formula & space group & system & experiment & theory & remark & result \\
\hline
P-3m1 SrZn2P2(10-11) on I-42d CuGaS2(101) & - & - & - & r2SCAN+rVV10 with HSE06 band edges & - & valence band lineup (SrZn2P2 measured from CuGaS2) 1.18 eV; conduction band lineup (SrZn2P2 measured from CuGaS2) 0.441 eV \\
P63/mmc VP(10-10)/Pn-3m Cu2O(110) interface & - & - & - & r2SCAN+rVV10 & this method failed a lab check: work of separation & W_sep 1.60 J m⁻² \\
P42/mnm TiO2(100)/P63/mmc MoSe2(0001) interface, lattice match 2 & - & - & - & r2SCAN+rVV10 & - & W_sep 0.299 J m⁻²; closest atomic contact across the interface 3.13 angstrom; interface dipole Δ 0.351 eV \\
ZrIr2Pd & P4/mmm & on the lattice of ZrIr2Ni & - & HSE12s & - & lowest optical phonon frequency at Γ (imaginary shown as negative) 149.9 1/cm \\
Pnma GdAlO3(001)/Pm-3m Rb3AuO(110) interface & - & - & - & r2SCAN+rVV10 & - & W_sep 0.987 J m⁻²; closest atomic contact across the interface 2.14 angstrom; interface dipole Δ 4.08 eV \\
Al2Zr3O12B2 & R-3 & (0001) surface plane & - & r2SCAN & - & γ_surf 0.67 J m⁻² \\
CuBaSi2P3 & P21/m & germanium dopant on a phosphorus site, Wyckoff 4f, x = 0.38, y = 0.55, z = 0.25, most favourable chemical potentials for this defect & - & r2SCAN with HSE06 band edges & further charges may be stable & ΔHf (EF = E_VBM + Eg/2) 1.18 eV \\
Cu2VO5H & P212121 & - & - & r2SCAN+U & - & Néel temperature TN 14 K; magnetic transition temperature (MFA) 34 K; paramagnetic Curie temperature θp -12 K; spin-wave bandwidth 25 meV; spin-wave velocity along the fastest direction 3.7 km/s; slowest magnon speed 0.89 km/s \\
Li2SiO3 & Cmc21 & - & - & r2SCAN & - & max. thickness-shear k² 10.5 %; maximum e31,f of a clamped film 0.66 C/m2; energy-harvesting figure of merit FOM_max 6.8 GPa \\
Cd2Cu2Ba2S5 & C2/m & - & - & r2SCAN & - & elastic stiffness C44 19.8 GPa; elastic stiffness C55 16.7 GPa; elastic stiffness C66 30.7 GPa; elastic stiffness C15 3.8 GPa; elastic stiffness C25 2.8 GPa; elastic stiffness C35 -3.5 GPa \\
Rb2AgCuF8 & Immm & - & - & r2SCAN & - & mh* along a 2.9 m₀; b-axis hole effective mass 3.2 m₀ \\
Ga2PtMgCa & Imm2 & - & - & r2SCAN & - & width of the hyperbolic frequency range 0.00 eV; average imaginary part of the interband relative permittivity (800–2500 nm) 27 \\
TaTe7S16 & R-3m & - & - & HSE06+D3 & - & formation energy 0.00 eV per atom \\
AlCuNiTi & F-43m & - & - & r2SCAN & - & elastic stiffness C11 215 GPa; elastic stiffness C12 142 GPa; elastic stiffness C44 112 GPa \\
Sc4C2BiAs & P-6m2 & - & - & r2SCAN & - & Im ε_inter at ħω = 0.5 eV 8.5; Im ε_inter at ħω = 0.75 eV 12; Im ε_inter at ħω = 1 eV 15; Im ε_inter at ħω = 1.25 eV 11; Im ε_inter at ħω = 1.5 eV 8.3; Im ε_inter at ħω = 2 eV 14 \\
Al4CdAs4S & R3m & -0.5% (10-10) biaxial strain & - & PBEsol & - & computed minimum direct band gap 1.471 eV \\
SrB2S4 & P21/c & fluorine dopant on a sulfur site, 4e Wyckoff site, (x, y, z) = (0.27, 0.01, 0.86) & - & r2SCAN with HSE06 band edges & - & (1+/1-) defect level above the top of the valence band 2.02 eV; (1+/1-) defect level below the bottom of the conduction band 1.80 eV \\
PtPd5La2 & Pbam & - & - & r2SCAN & - & Im ε_inter at ħω = 3 eV 18; Im ε_inter at ħω = 5 eV 13 \\
GaZnAg2Sr & Imm2 & - & - & r2SCAN & - & per-atom electron population of the occupied Ag(4d) states 9.8; Ag 4d-band center vs. EF (occupied states) -5.03 eV; per-atom electron population of the occupied Zn(3d) states 10; Zn 3d-band center vs. EF (occupied states) -7.43 eV; per-atom electron population of the occupied Ga(4s) states 1.6; Ga 4s-band center vs. EF (occupied states) -5.96 eV \\
CaI2·8H2O & P-1 & - & CaI2(H2O)8 (phase not stated): formation enthalpy = -700.2 kcal/mol (298 K) & r2SCAN+rVV10 & - & energy above the convex hull 0.0 meV/atom; atomization energy per atom 3.60 eV per atom; ρ 2.43 g/cm3; formation energy E_f calculated with spin–orbit coupling (SOC) -1.180 eV per atom \\
Cs2NpTa3O12 & R-3m & - & - & r2SCAN shifted to the HSE06 gap & - & long-wavelength refractive index 2.08; electronic contribution to the dielectric constant 4.31; optical constant n at 589 nm 2.16; long-wavelength birefringence 0.006; optical birefringence at 589 nm 0.005; energy at which direct absorption first reaches 1 per micrometre 3.29 eV \\
ZnTe & - & - & piezoelectric coefficient d14 = 0.91 pC/N (sphalerite, single crystal) & r2SCAN+rVV10 and r2SCAN & signs depend on the cell's orientation & piezoelectric matrix element d14 (strain-charge form) -1.6 pC/N \\
Cu2YMgSi2 & P-3m1 & - & - & PBEsol & - & lowest optical phonon frequency at Γ (imaginary shown as negative) 96.50 1/cm; 300 K lattice-scattering resistivity in the basal plane 21.64 μΩ cm; phonon contribution to the c-axis resistivity at 300 K 20.86 μΩ cm; total EPC strength λ 0.428; electron mean free path λ (300 K) 7.571 nm \\
Cu2SnTe3 & Cc & - & - & r2SCAN & - & atomic volume 28.7 A^3/atom \\
VPu3Li3S8 & R-3m & - & - & r2SCAN & - & total DOS at the Fermi energy calculated with SOC 0.61 per eV per atom \\
La2Ir9B6 & P6/mmm & 193Ir Mössbauer spectrum & - & r2SCAN & - & mean isomer shift δ with respect to metallic iridium -0.07 mm/s \\
La4Sr3O9 & Cc & (201) surface plane & - & r2SCAN & - & γ_surf 0.93 J m⁻² \\
ZnPdSr4 & C2/c & - & - & r2SCAN & - & elastic stiffness C11 40.3 GPa; elastic stiffness C12 9.9 GPa; elastic stiffness C13 15.8 GPa; elastic stiffness C22 33.8 GPa; elastic stiffness C23 11.4 GPa; elastic stiffness C33 41.1 GPa \\
InMoO5H & P-1 & (100) surface plane & - & r2SCAN+rVV10 & - & surface ionization potential (semilocal DFT) 9.31 eV; surface electron affinity at the semilocal level 5.50 eV \\
GaInAuCa & Cmc21 & - & - & r2SCAN & - & calcium electric field gradient (Vzz) 1.89 ×10²¹ V/m²; asymmetry parameter of the electric field gradient at Ca 0.61; magnitude of the Ca quadrupole coupling constant 1.87 MHz; position of the highest-frequency peak in the calcium NQR spectrum 0.385 MHz; indium electric field gradient (Vzz) 3.70 ×10²¹ V/m²; asymmetry parameter of the electric field gradient at In 0.85 \\
CuPd2Ni2 & Cmmm & - & - & r2SCAN & - & magnetic moment at the Ni site 0.86 μB; magnetic moment at the Pd site 0.19 μB \\
ordered AuIn0.25Ga0.25Al0.5S2 & Amm2 & - & - & HSE06 & - & absorption edge at α = 10 μm⁻¹ 2.998 eV; reflectivity at 589 nm 20.78 %; optical constant n at 589 nm 2.668; k (589 nm) 0.126; optical constant n at 193 nm 2.629; k (193 nm) 1.249 \\